GFN1-xTB (tight binding) gives rhombohedral InGa4N5 in #166 a volume of the conventional unit cell (hexagonal axes) of 350.5 Å³, a number of formula units Z of 3 and a volume per atom of 11.68 Å³.
DFT-r2SCAN predicts that LaNiSn in Pnma has a volume of the conventional unit cell of 269.2 Å³ and a number of formula units Z of 4.
DFT-r2SCAN gives monoclinic Ga3InCd2S8 in #5 a volume of the unit cell of 667.6 Å³, a number of formula units Z of 2 and a volume per atom of 23.84 Å³.
HSE06+D3 predicts that pyrite-type silicon diphosphide has a volume of the conventional unit cell (12 atoms) of 177.4 Å³.
MACE-MPA-0 (machine-learned potential) predicts that PtCo3Al4 in Im-3m has a conventional cell volume of 198.7 Å³ and a number of atoms in the cell of 16.
DFT-HSE06 gives rhombohedral Zn3Hg2SSe4 in #160 a cell volume (hexagonal axes, 30 atoms) of 747.0 Å³.
DFT-r2SCAN predicts that CaPtZn2 in Pnma has a cell volume of 304.3 Å³ and a number of formula units Z of 4.
DFT-PBEsol gives monoclinic MoWO6 in #12 a unit cell volume (16 atoms) of 205.3 Å³.
r²SCAN+SOC predicts that cubic Cu4PdNb in #216 has a cell volume (24 atoms) of 309.4 Å³.
DFT-PBE predicts that rhombohedral GaAl3S6 in #146 has a cell volume V (hexagonal axes, 30 atoms) of 535.0 Å³.
DFT-r2SCAN predicts that tetragonal AgNbHf2 in #123 has a unit cell volume of 79.04 Å³ and a number of atoms in the cell of 4.
PET-OMat-S (machine-learned potential) gives orthorhombic ZrHf3N4 in #44 a unit-cell volume (16 atoms) of 189.3 Å³.
DFT-HSE06 predicts that orthorhombic CuZn7 in #69 has a conventional cell volume (Z = 4) of 466.2 Å³.
MS-B86bl gives trigonal AgYSeS in #156 a unit cell volume (12 atoms) of 300.9 Å³.
DFT-r2SCAN predicts that tetragonal SnSiO4 in #109 has a conventional cell volume of 238.8 Å³ and a number of atoms in the cell of 24.
DFT-PBE predicts that Ga2PN in P-4m2 has a unit cell volume (4 atoms) of 63.88 Å³.
DFT-r2SCAN predicts that orthorhombic NiLaCa in #63 has a unit cell volume of 353.9 Å³ and a number of atoms in the cell of 12.
PET-MAD-S 1.6 (machine-learned potential) predicts that tetragonal NbTaC2 in #123 has a cell volume V (4 atoms) of 44.81 Å³ and a volume per atom of 11.20 Å³.
DFT-PBEsol gives trigonal MoWN2 in #156 a volume of the unit cell of 79.85 Å³, a number of atoms in the cell of 8 and a volume per atom of 9.981 Å³.
DFT-r2SCAN predicts that rhombohedral Ir13Mn4Nd2 in #160 has a conventional cell volume (hexagonal axes, 57 atoms) of 908.0 Å³ and a volume per atom of 15.93 Å³.
DFT (LDA) predicts that PbSi7C8 in F-43m has a cell volume V of 702.8 Å³ and a number of atoms in the cell of 64.
DFT-r2SCAN gives monoclinic BeRb2SiO4 in #5 a unit cell volume of 258.7 Å³, a number of atoms in the cell of 16 and a volume per atom of 16.17 Å³.
BLYP gives hexagonal Mn3Ge in P63/mmc a conventional cell volume of 102.1 Å³, a number of atoms in the cell of 8 and a volume per atom of 12.76 Å³.
PW91 gives β-stannous telluride a cell volume V of 261.0 Å³ and a number of atoms in the cell of 8.